Au1 Cs1 F4 (Pm-3m, No. 221)
functional: r2SCAN
density ρ: 3.58 g/cm^3
energy above the convex hull of competing phases: 51 meV per atom
E_coh per atom: 3.19 eV atom⁻¹